Computed values

According to SOGGA, MgZn2S2Se (I-4m2, No. 119) has a unit cell volume (Z = 2) of 254.0 Å³ and a volume per atom of 21.17 Å³.
According to HSE12s, CaLa2AlO (P4/mmm) has a cell volume (5 atoms) of 122.9 Å³.